Computed values

Q: What does r²SCAN give for monoclinic In₂Zn₄Ba₃ in #12?
A: The absorption cross section per unit volume of a small sphere in water from 400 to 700 nm is 24 μm²/μm³ and the absorption cross section per unit volume of a small sphere in water from 700 to 1350 nm is 5.6 μm²/μm³.

Q: What does r²SCAN give for tetragonal SnMgDy in #139?
A: The absorption cross section per unit volume of a small sphere in water from 400 to 700 nm is 14 μm²/μm³ and the absorption cross section per unit volume of a small sphere in water from 700 to 1350 nm is 7.1 μm²/μm³.

Task: estimate the r²SCAN result for orthorhombic Cu₅Sb₂ in #72.
Answer: absorption cross section per unit volume of a small sphere in water from 400 to 700 nm 12 μm²/μm³ and absorption cross section per unit volume of a small sphere in water from 700 to 1350 nm 5.3 μm²/μm³

Task: estimate the r²SCAN result for orthorhombic CuPd₄Fe in #65.
Answer: absorption cross section per unit volume of a small sphere in water from 400 to 700 nm 15 μm²/μm³ and absorption cross section per unit volume of a small sphere in water from 700 to 1350 nm 3.5 μm²/μm³

Q: What does r²SCAN give for tetragonal Sn₃GaAu₄Ba₂ in #115?
A: The absorption cross section per unit volume of a small sphere in water from 400 to 700 nm is 21 μm²/μm³ and the absorption cross section per unit volume of a small sphere in water from 700 to 1350 nm is 6.5 μm²/μm³.

Task: estimate the r²SCAN result for orthorhombic Pd₂YGe in #62.
Answer: absorption cross section per unit volume of a small sphere in water from 400 to 700 nm 17 μm²/μm³ and absorption cross section per unit volume of a small sphere in water from 700 to 1350 nm 4.8 μm²/μm³

Q: What does r²SCAN give for Hf2NbB2 in P4/mbm?
A: The absorption cross section per unit volume of a small sphere in water from 400 to 700 nm is 18 μm²/μm³ and the absorption cross section per unit volume of a small sphere in water from 700 to 1350 nm is 5.3 μm²/μm³.

Task: estimate the r²SCAN result for tetragonal AlIn₄Ag₁₅ in #123.
Answer: absorption cross section per unit volume of a small sphere in water from 400 to 700 nm 21 μm²/μm³ and absorption cross section per unit volume of a small sphere in water from 700 to 1350 nm 1.9 μm²/μm³

Task: estimate the r²SCAN result for La2Ru2In3 in P-1.
Answer: absorption cross section per unit volume of a small sphere in water from 400 to 700 nm 13 μm²/μm³ and absorption cross section per unit volume of a small sphere in water from 700 to 1350 nm 4.3 μm²/μm³

Q: What does r²SCAN give for orthorhombic PdZrGe in #62?
A: The absorption cross section per unit volume of a small sphere in water from 400 to 700 nm is 13 μm²/μm³ and the absorption cross section per unit volume of a small sphere in water from 700 to 1350 nm is 3.5 μm²/μm³.

Task: estimate the r²SCAN result for Hf12TiAl3 in P4/mmm.
Answer: absorption cross section per unit volume of a small sphere in water from 400 to 700 nm 15 μm²/μm³ and absorption cross section per unit volume of a small sphere in water from 700 to 1350 nm 4.0 μm²/μm³

Task: estimate the r²SCAN result for tetragonal AlCuLa₆ in #139.
Answer: absorption cross section per unit volume of a small sphere in water from 400 to 700 nm 17 μm²/μm³ and absorption cross section per unit volume of a small sphere in water from 700 to 1350 nm 4.1 μm²/μm³